At the r²SCAN level, Ho₂Ac(OH)₉ (space group P6₃/m) shows a conventional cell volume of 393.1 Å³ and a number of formula units Z of 2.

At the GFN1-xTB (tight binding) level, PtCu₁₅ (space group P6̄m2) shows a conventional cell volume (16 atoms) of 225.8 Å³ and a volume per atom of 14.11 Å³.

At the HSE level, InAl₂NAs₂ (space group Cm) shows a unit cell volume (12 atoms) of 231.5 Å³.

At the SevenNet-0 (machine-learned potential) level, CdMn3Te4 (space group P-3m1) (remark: not the ground state) shows a unit cell volume (8 atoms) of 198.1 Å³.